## Mo2CrB6 (P6/mmm)
r2SCAN results
unit cell volume (Z = 1): 76.14 Å³

## vacancy-ordered double perovskite cesium hexachlorostannate(IV)
AM05 results
unit cell volume (36 atoms): 1221 Å³

## tetragonal Cd6Nb6O19Se2 (I-42d)
r2SCAN results
unit cell volume (132 atoms): 1837 Å³

## tetragonal V2MnRu3 (P4/mmm)
r2SCAN results
cell volume (6 atoms): 81.72 Å³

## rhombohedral SrSc2B2O7 (R32)
LDA results
cell volume V (hexagonal axes, Z = 3): 570.0 Å³
volume per atom: 15.83 Å³

## orthorhombic CuIrO4 (Cmmm)
r2SCAN results
volume of the conventional unit cell: 122.6 Å³
number of atoms in the cell: 12

## rhombohedral NiAl4 (R-3m)
PBE results
unit cell volume (hexagonal axes, Z = 3): 224.1 Å³

## tetragonal CaY4Rh5 (P4/mmm)
r2SCAN results
unit cell volume (Z = 1): 199.1 Å³

## monoclinic LiCo2CrO4 (C2/c)
r2SCAN+U results
cell volume (Z = 4): 292.8 Å³

## rhombohedral CdAlPS (R3m)
MACE-MPA-0+D3(BJ) (machine-learned potential) results
cell volume (hexagonal axes, Z = 3): 268.6 Å³

## hexagonal strontium nickelate
r2SCAN+rVV10 results
unit cell volume: 116.8 Å³
number of formula units Z: 2
volume per atom: 11.68 Å³

## rhombohedral MgHgSeTe (R3m)
PBEsol results
unit cell volume (hexagonal axes, 12 atoms): 365.6 Å³